Simulation summary

Calculations on the (110) surface of RhCoZnAl (F-43m) (8.2 Å film) with HSE12s (remark: doubtful) yield a work function Φ of 4.69 eV.
With r2SCAN with HSE06 band edges, we obtain for a B-on-Se antisite defect in chalcopyrite CuBSe₂ (Δμ at the growth limit of lowest defect ΔH_f) (remark: further charges may be stable) a defect formation energy E^f for a mid-gap Fermi level of 1.98 eV.
With r2SCAN with hybrid band edges, we obtain for GaN covered by a-Al₀.₇Sc₀.₃O₁.₅ (remark: a learned potential made the glass) a ΔE_v (barrier for holes) of 1.316 eV.
Calculations on Rh4Zn5Ge (C2/m) with r²SCAN (remark: metallic, and in good metals electrons carry most of the heat) yield a K/μ of 2.85, a longitudinal wave speed c_L of 5.01 km s⁻¹, a transverse speed of sound of 2.45 km s⁻¹, a Debye sound velocity v_D of 2.75 km s⁻¹, a Debye characteristic temperature of 343 K and a minimum lattice contribution to the thermal conductivity of 0.97 W/m·K.